Simulation summary

monoclinic MoCs<sub>2</sub>O<sub>2</sub>S<sub>2</sub> (space group C2/c)
functional: r2SCAN+rVV10
net magnetic moment μ: 0.00 μB per atom